Simulation summary

CrGeWO₆ in #102 by r2SCAN+U → energy above the convex hull 0.0 meV per atom, density ρ 7.33 g cm⁻³
barium manganese hydride BaMnH₉ in #194 by r²SCAN → energy above the convex hull 25 meV per atom, E_coh 2.59 eV/atom, density ρ 3.27 g cm⁻³
cadmium aluminum bromide CdAlBr₄ in #2 by r2SCAN+rVV10 → energy above the convex hull 0.0 meV per atom, E_coh 2.93 eV/atom, density ρ 4.11 g cm⁻³
La₃Ge₂S₈Cl in #15 by r²SCAN → energy above the convex hull 0.0 meV per atom, E_coh 4.86 eV/atom, density ρ 4.08 g cm⁻³
BiErGeO₅ in #61 by r²SCAN (remark: 4f levels left out) → energy above the convex hull 0.0 meV per atom, density ρ 7.92 g cm⁻³, E_form (SOC) -2.373 eV/atom
TlBaVS4 in P21/m by r2SCAN+rVV10 → energy above the convex hull 0.0 meV per atom, E_coh 4.46 eV/atom, density ρ 4.55 g cm⁻³, E_form (SOC) -1.316 eV/atom
Ac3O4Br in Cmcm by r²SCAN → energy above the convex hull 11 meV per atom, E_coh 6.39 eV/atom, density ρ 7.38 g cm⁻³, E_form (SOC) -3.476 eV/atom
sodium gold bismuth antimonide Na₄Au₂BiSb in #38 by r2SCAN+rVV10 → energy above the convex hull 2 meV per atom, E_coh 2.65 eV/atom, density ρ 6.62 g cm⁻³, E_form (SOC) -0.447 eV/atom
SrAs₂S₄ in #9 by r2SCAN+rVV10 → energy above the convex hull 85 meV per atom, E_coh 3.68 eV/atom, density ρ 3.41 g cm⁻³
NaPrO2 in I41/amd by r²SCAN (remark: 4f levels left out) → energy above the convex hull 0.0 meV per atom, density ρ 5.11 g cm⁻³
copper scandium tin sulfide CuScSnS₃ in #62 by r²SCAN → energy above the convex hull 14 meV per atom, E_coh 4.48 eV/atom, density ρ 4.28 g cm⁻³, E_form (SOC) -1.140 eV/atom
Gd3GaS6 in Cmc21 by r²SCAN → energy above the convex hull 0.0 meV per atom, E_coh 5.25 eV/atom, density ρ 5.19 g cm⁻³